Compound, Theory, log10 concentration at the solubility limit (at./cm³), Solute supersaturation Δμ [eV]
"GaSe, doped with 10^16 cm⁻³ Zn, grown at 450 °C with anion share 0.9", HSE06 defect and phase energies in mass-action equilibrium, 15.47, 0.149